Crystal & Space group & Case & Method & Result & experimental value \\
\hline
Mg2VO4 & Imma & - & DFT (r2SCAN) & density 3.70 g/cm³; energy above competing phases 18 meV/atom; cohesive energy 5.62 eV/atom & Mg2VO4 (spinel, Fd-3m): density = 3.66 g/cm³ (X-ray density) \\
barium chloride iodide & Pnma & - & r2SCAN+rVV10 & net magnetic moment 0.00 μB/atom & - \\
zirconium(IV) telluride & - & sheet, double layer, interlayer rotation 180°, Te–Te eclipsed across the interface & optB88-vdW & density of states within about 0.2 eV of the Fermi level 0.287 states/eV per atom & - \\
TaNbMoC2 & R3m & - & DFT (PBEsol) & bulk modulus 290 GPa & - \\
MnBi2S4 & R-3m & sheet, number of layers: 1 & rev-vdW-DF2 & cleavage energy 0.29 J/m2 & - \\
Y3CdTe4 & Pm-3m & - & DFT (PBE) & formation energy -1.09 eV/atom & - \\
W3MoS6Se2 & Imm2 & -1% biaxial strain in the (010) plane & GFN1-xTB (tight binding) & theoretical band gap 1.28 eV & - \\
ZrSi2O6 & C222 & - & GLLB-SC & theoretical band gap 8.82 eV & - \\